We ran r2SCAN+rVV10 on RbGaSnTe4 [P4/nbm] and found that its unit cell volume is 534.0 Å³ and its number of atoms in the cell is 14. We ran r2SCAN on Dy2Ni12As7 [P-6] and found that its unit cell volume is 283.7 Å³, its number of formula units Z is 1 and its volume per atom is 13.51 Å³. We ran HSE06 on BeCu2SiSe4 [I-42m] and found that its cell volume V (16 atoms) is 318.4 Å³. We ran PBEsol on Mo2Cu3Ni3 [P-6m2] and found that its unit cell volume is 95.87 Å³ and its number of formula units Z is 1. When LaMnF6 [P-1] is calculated with r2SCAN+U, the cell volume (Z = 4) is 441.3 Å³. We ran r2SCAN on PtPd3P [C2/m] and found that its cell volume V (Z = 4) is 303.0 Å³. We ran PBEsol on Ag2CdSiSSe3 [Cm] and found that its cell volume V is 384.3 Å³ and its number of formula units Z is 2. We ran r2SCAN on SnSiP2 [I-42d] and found that its cell volume V (16 atoms) is 346.8 Å³. We ran r2SCANh on AgScIn7Al7O24 [P3m1] and found that its conventional cell volume (40 atoms) is 438.0 Å³. We ran LDA on TiTaWCo [F-43m] and found that its unit cell volume (Z = 4) is 229.6 Å³ and its volume per atom is 14.35 Å³. When CaSi2 [P4332] is calculated with MACE-MPA-0 (machine-learned potential), the cell volume V is 256.3 Å³, the number of atoms in the cell is 12 and the volume per atom is 21.36 Å³. When Sc3ZnN [Pm-3m] is calculated with r2SCAN, the volume of the unit cell is 84.40 Å³ and the number of formula units Z is 1.